Simulation summary

Ir5ZnAl4 in P4/mmm
functional: DFT-r2SCAN
CIE 1976 lightness: 73
CIE a*: 2
CIE 1976 b* coordinate: 5
chroma in the CIE L*a*b* colour space: 5

YbMnGe in Pnma
functional: DFT-r2SCAN
principal EFG component Vzz at the Mn site: 1.67 ×10²¹ V/m²
EFG asymmetry (Mn): 0.69
Mn NQCC (absolute value): 13.3 MHz
Mn NQR frequency ν_NQR (highest line): 3.72 MHz
principal EFG component Vzz at the Ge site: 4.05 ×10²¹ V/m²
EFG asymmetry (Ge): 0.23

Tl3Fe2PaO6 in P-3m1
functional: DFT-HSE06
calculated min. direct gap: 2.44 eV
calculated SOC-corrected band gap: 2.21 eV

SmPd5Ag4 in Cmmm
functional: DFT-r2SCAN
volume per atom: 17.0 Å³/atom

Sr2PdAuGa4 in Amm2
functional: DFT-r2SCAN
volume per atom: 22.1 Å³/atom

Ra2VCl6 in P21/c
functional: DFT-HSE06
max. abs. magnetic moment per V atom (within atomic spheres): 2.45 Bohr magnetons

BaCrF7 in P21/c
functional: r2SCAN+U
rigidity modulus: 14 GPa
Young modulus: 36 GPa

H5NI2 in Imm2
functional: GLLB-SC
conduction-band effective mass: 0.39 m0

CoZn3 in I4/mmm
functional: DFT-r2SCAN
rigidity modulus: 57.3 GPa
Young modulus: 149 GPa
Poisson's ratio σ: 0.30
theoretical density: 8.37 g/cm3
bulk modulus under hydrostatic loading: 126 GPa
universal anisotropy index (5G_V/GR + KV/KR − 6): 1.7

BaMn2Ti2O7 in Imm2
functional: r2SCAN+U
spontaneous electric polarisation (Ps): 92.3 μC/cm2
ferroelectric switching barrier (upper bound): 33.4 meV atom⁻¹
polar double-well depth (upper bound): 33.4 meV atom⁻¹
ideal polarisation reversal field (upper limit): 17.3 MV/cm
energy of the nonpolar reference structure relative to the polar phase: 33.4 meV atom⁻¹

amorphous Hf0.8Zr0.2O1.45N0.36 on Si
functional: DFT-r2SCAN
remark: a learned potential made the glass; this method failed its lab check
density of the insulating layer: 8.657 g/cm3
electronic dielectric constant of the gate insulator: 4.859

VCr3As4 in P2/m
functional: DFT-r2SCAN
logarithmic volume derivative of the magnetic moment: 0.85
bulk modulus under hydrostatic loading: 105 GPa